Formula, Space group, Theory, Bulk modulus B_0 [GPa]
FeNi5, "Cmmm, no. 65", MEAM (force field), 183
AgAsF6, "R-3, no. 148", r2SCAN, 16
WMo2NiB3, Cmcm, r2SCAN, 329
HgZn2In4Se9, "C2, no. 5", r²SCAN+rVV10, 39
Mg6RhBi2, "P-62m, no. 189", r2SCAN, 48
Mn2P4O13, "P21/c, no. 14", r²SCAN+U, 52
SrIrIn5, P4/mmm, r2SCAN, 63
ordered ScP0.25Sb0.75, "Cmmm, no. 65", PBEsol, 79